Simulation summary

1. NbPtAl (space group P63/mmc, No. 194): r2SCAN meta-GGA conventional cell volume (6 atoms) 94.74 Å³
2. CrFe6Ge (space group P4/mmm, No. 123): r2SCAN meta-GGA conventional cell volume 95.76 Å³, number of formula units Z 1
3. NiAu4Ag (space group P4/mmm, No. 123): r2SCAN+rVV10 conventional cell volume (6 atoms) 95.97 Å³
4. AuLi3 (space group Fm-3m): PBE+D3(BJ) conventional cell volume 228.4 Å³, number of atoms in the cell 16